Compound  Symmetry  Theory  Result
PtCoNi2Si4  Pm  PBEsol  unit cell volume (Z = 1) 100.0 Å³
ordered MgSn0.5Ge0.5O3  R3  r2SCAN  volume of the conventional unit cell (hexagonal axes) 313.8 Å³; number of atoms in the cell 30; volume per atom 10.46 Å³
CaPdGa4  Cmcm  r2SCAN  unit cell volume (Z = 4) 442.7 Å³
Au4NiCd  P4/mmm  PBEsol  unit-cell volume (Z = 1) 97.34 Å³
MnFeGa  P6_3/mmc  PBEsol  volume of the conventional unit cell (6 atoms) 73.52 Å³
dehydroxylated pyrophyllite (Al2Si4O11)  -  r2SCAN+D3(BJ)  unit cell volume (17 atoms) 216.9 Å³
Sc10Ge3As3  P-62m  r2SCAN  unit cell volume (Z = 1) 315.7 Å³
NiAl (nickel monoaluminide)  Pmmn  PET-OMat-S (machine-learned potential)  unit cell volume (Z = 2) 50.07 Å³; volume per atom 12.52 Å³
ordered Ga0.25Al0.75Sb0.75As0.25  Pm  r2SCAN  conventional cell volume 221.6 Å³; number of atoms in the cell 8; volume per atom 27.70 Å³
KSCl5  C2  HSE06  volume of the conventional unit cell 403.3 Å³; number of atoms in the cell 14
K2PtF6  P-3m1  r2SCAN  unit cell volume 131.8 Å³; number of atoms in the cell 9
Mn7Cl12  P-3m1  r2SCAN+U+rVV10  unit cell volume 430.5 Å³; number of atoms in the cell 19; volume per atom 22.66 Å³
LaAgSn2O6  Pmn21  r2SCAN  unit cell volume 259.4 Å³; number of atoms in the cell 20
ZrPd2Mg  Fm-3m  r2SCAN  unit cell volume (Z = 4) 277.0 Å³
W11ReAlSi23Bi4  I4/mmm  r2SCAN  unit-cell volume (Z = 4) 2474 Å³; volume per atom 15.46 Å³
MgPdP  F-43m  r2SCAN  volume of the unit cell (12 atoms) 202.4 Å³